| formula | symmetry | method | remark | result |
|---|---|---|---|---|
| PbMgS2 | No. 166 | DFT (r2SCAN) | - | E_hull 67 meV atom⁻¹; crystal binding energy relative to isolated atoms 3.71 eV/atom; ρ_calc 5.57 g/cc; formation energy with SOC -1.042 eV/atom |
| Cs4BiSbCl12 | I41/amd | r²SCAN+rVV10 | - | E_hull 0.0 meV atom⁻¹; crystal binding energy relative to isolated atoms 3.08 eV/atom; ρ_calc 3.83 g/cc; formation energy with SOC -1.709 eV/atom |
| chlorothiazide (C7H6O4N3S2Cl) | No. 1 | r²SCAN+rVV10 | - | E_hull 282 meV atom⁻¹; crystal binding energy relative to isolated atoms 4.73 eV/atom; ρ_calc 1.93 g/cc |
| KTm2Cu3Se5 | Cmcm | DFT (r2SCAN) | 4f levels left out | E_hull 6 meV atom⁻¹; ρ_calc 6.57 g/cc |
| FrAsP2O8 | No. 147 | DFT (r2SCAN) | - | E_hull 0.0 meV atom⁻¹; ρ_calc 4.52 g/cc; formation energy with SOC -2.045 eV/atom |
| Hg9O2F14 | No. 147 | r²SCAN+rVV10 | - | E_hull 19 meV atom⁻¹; crystal binding energy relative to isolated atoms 2.45 eV/atom; ρ_calc 9.22 g/cc; formation energy with SOC -1.439 eV/atom |
| SiBr2F10 | No. 14 | r²SCAN+rVV10 | - | E_hull 2 meV atom⁻¹; crystal binding energy relative to isolated atoms 3.18 eV/atom; ρ_calc 3.53 g/cc |
| RbAgCoCl4 | No. 11 | r²SCAN+U+rVV10 | - | E_hull 39 meV atom⁻¹; ρ_calc 3.63 g/cc |
| Ca2B8O15 | P-1 | DFT (r2SCAN) | - | E_hull 73 meV atom⁻¹; crystal binding energy relative to isolated atoms 6.47 eV/atom; ρ_calc 2.56 g/cc |
| Pb(PF6)F | No. 2 | r²SCAN+rVV10 | - | E_hull 0.0 meV atom⁻¹; crystal binding energy relative to isolated atoms 4.25 eV/atom; ρ_calc 5.67 g/cc; formation energy with SOC -2.779 eV/atom |
| NaTlGe2Cl6 | C2/c | r²SCAN+rVV10 | - | E_hull 37 meV atom⁻¹; crystal binding energy relative to isolated atoms 3.18 eV/atom; ρ_calc 3.46 g/cc; formation energy with SOC -1.211 eV/atom |
| Zr(NH2)2F2 | No. 12 | r²SCAN+rVV10 | - | E_hull 54 meV atom⁻¹; crystal binding energy relative to isolated atoms 4.54 eV/atom; ρ_calc 3.01 g/cc |
| PrCoGe | No. 129 | DFT (r2SCAN) | - | E_hull 35 meV atom⁻¹; ρ_calc 7.34 g/cc; net non-4f magnetic moment 0.00 μB per formula unit |
| Cs3YSc2Te6 | No. 12 | r²SCAN+rVV10 | - | E_hull 7 meV atom⁻¹; crystal binding energy relative to isolated atoms 4.05 eV/atom; ρ_calc 5.08 g/cc; formation energy with SOC -1.534 eV/atom |
| Ba2TiVS6 | P-3m1 | DFT (r2SCAN) | - | E_hull 28 meV atom⁻¹; crystal binding energy relative to isolated atoms 4.90 eV/atom; ρ_calc 4.15 g/cc |
| ordered Sr3Sb1.5P0.5 | No. 14 | r²SCAN+rVV10 | - | E_hull 54 meV atom⁻¹; crystal binding energy relative to isolated atoms 3.57 eV/atom; ρ_calc 3.97 g/cc; formation energy with SOC -1.214 eV/atom |
| Rb3Cl2F | No. 71 | r²SCAN+rVV10 | - | E_hull 49 meV atom⁻¹; crystal binding energy relative to isolated atoms 3.44 eV/atom; ρ_calc 3.16 g/cc |
| AgCoF4 | No. 2 | r²SCAN+U | - | E_hull 62 meV atom⁻¹; ρ_calc 4.92 g/cc |
| BaEu2Ti2O7 | No. 139 | DFT (r2SCAN) | - | E_hull 0.0 meV atom⁻¹; crystal binding energy relative to isolated atoms 6.36 eV/atom; ρ_calc 6.85 g/cc |
| Sc2VO5 | No. 1 | r²SCAN+U | - | E_hull 0.0 meV atom⁻¹; ρ_calc 4.16 g/cc |
| Rb2FeCl4 | I4/mmm | r²SCAN+U+rVV10 | - | E_hull 0.0 meV atom⁻¹; ρ_calc 3.10 g/cc |
| Ba6PoSe5 | C2/m | r²SCAN+rVV10 | - | E_hull 19 meV atom⁻¹; crystal binding energy relative to isolated atoms 4.73 eV/atom; ρ_calc 5.25 g/cc; formation energy with SOC -2.272 eV/atom |
| SrCaHf2O6 | No. 26 | DFT (r2SCAN) | - | E_hull 10 meV atom⁻¹; crystal binding energy relative to isolated atoms 7.01 eV/atom; ρ_calc 7.31 g/cc; formation energy with SOC -3.640 eV/atom |
| CaFe3F9 | No. 11 | r²SCAN+U | - | E_hull 22 meV atom⁻¹; ρ_calc 3.78 g/cc |